Calculated properties

[r2SCAN] monoclinic Na3Cd2OsO6 [#12], 189Os Mössbauer parameters: Os Mössbauer isomer shift with respect to the ¹⁸⁹Ir source = -0.14 mm/s
[r2SCAN+rVV10] Rb2OsCl5F [I4mm], 189Os Mössbauer spectrum: Os Mössbauer isomer shift with respect to the ¹⁸⁹Ir source = 0.93 mm/s
[r2SCAN+rVV10] triclinic CuOs2F12 [#2], 189Os Mössbauer parameters: Os Mössbauer isomer shift with respect to the ¹⁸⁹Ir source = 0.24 mm/s